First-principles data

Task: estimate the r²SCAN+rVV10 result for SrTh13RuS13 (Cmcm).
Answer: magnetic moment per formula unit 0.00 μB

Q: What does PBEsol give for half-Heusler PtMgSb (F-43m, #216)?
A: The net moment per formula unit is 0.00 μB.

Q: What does vdW-DF-cx give for Zn3CoMnBe3 (P-4m2, #115) (remark: another spin order may be lower)?
A: The net moment is 1.91 μB/formula unit.

Q: What does HSEsol give for C15 LuFe2 (Fd-3m)?
A: The net magnetisation is 4.23 μB per formula unit.

Q: What does RPBE give for B1 CrN (remark: in its own antiferromagnetic order)?
A: The net moment is 0.00 μB/formula unit.

Task: estimate the r²SCAN+U result for CrCaSi2O6 (C2/c, #15).
Answer: total magnetic moment per formula unit 0.00 μ_B

Q: What does r²SCAN+rVV10 give for GaLiGeSe4 (I-4, #82)?
A: The net moment per formula unit is 0.00 μB.

Q: What does r²SCAN+rVV10 give for BaAg2SnSe4 (I222)?
A: The net magnetic moment is 0.00 μB per formula unit.